PBEsol gives ZrNi$_7$ (P-6m2, no. 187) (remark: another spin order may be lower) a magnetic moment per formula unit of 1.16 μB.

PBEsol predicts that FeMo (Pm-3m, no. 221) (remark: another spin order may be lower) has a magnetic moment per formula unit of 1.81 μB.

r2SCAN gives KAlO$_2$ (Cmce, no. 64) a magnetic moment per formula unit of 0.00 μB.

r2SCAN predicts that Mn$_4$CuZnAl$_2$ (P4/mmm, no. 123) has a magnetic moment per formula unit of 0.00 μB.

r2SCAN gives BeV$_2$O$_6$ (C2, no. 5) a magnetic moment per formula unit of 0.00 μB.

r2SCAN predicts that CoPt$_2$Pd (P4/mmm, no. 123) has a magnetic moment per formula unit of 3.06 μB.

revTPSS gives YCo$_3$ (R-3m, no. 166) (remark: the magnetic order is undecided) a magnetic moment per formula unit of 3.59 μB.

r2SCAN gives YGa3 (P63/mmc) a magnetic moment per formula unit of 0.00 μB.

r2SCAN gives zinc-blende InSb (F-43m, no. 216) a magnetic moment per formula unit of 0.00 μB.

r2SCAN gives Be$_2$SiCN$_4$ (I-42m, no. 121) a magnetic moment per formula unit of 0.00 μB.

r2SCAN gives GeO2 (P63mc) a magnetic moment per formula unit of 0.00 μB.

r2SCAN+D4 predicts that Mo$_3$P$_2$Te$_2$ (R3m, no. 160) has a magnetic moment per formula unit of 0.00 μB.

r2SCAN predicts that Pd$_2$PtAg$_2$ (R-3m, no. 166) has a magnetic moment per formula unit of 0.70 μB.

r2SCAN+rVV10 predicts that MgMnC$_2$O$_6$ (R-3, no. 148) (remark: other calculations of this phase find no net moment) has a magnetic moment per formula unit of 5.0 μB.

r2SCAN gives Sc2Mn4SiGeC2 (Amm2) (remark: another spin order may be lower) a magnetic moment per formula unit of 6.91 μB.

r2SCAN gives KC$_2$N$_3$ (Amm2, no. 38) a magnetic moment per formula unit of 0.00 μB.

PBE gives RbFeO$_2$ (I-42d, no. 122) a magnetic moment per formula unit of 0.00 μB.

HSE06 predicts that Co$_3$Ge (Pm-3m, no. 221) has a magnetic moment per formula unit of 5.18 μB.

HSEsol predicts that YCr2AlO6 (R3) (remark: another spin order may be lower) has a magnetic moment per formula unit of 6.0 μB.

r2SCAN predicts that Tc$_3$NiP$_4$ (Pm, no. 6) has a magnetic moment per formula unit of 0.00 μB.

HSEsol predicts that Al$_2$GeTe (P-4m2, no. 115) has a magnetic moment per formula unit of 0.00 μB.

PBEsol gives HfZrCo2Ni2In2 (P-4m2) (remark: another spin order may be lower) a magnetic moment per formula unit of 1.43 μB.

rev-vdW-DF2 gives monoclinic NbTe$_2$ (C2/m, no. 12) a magnetic moment per formula unit of 0.00 μB.

r2SCAN predicts that CoScCrO4 (P4122) has a magnetic moment per formula unit of 0.00 μB.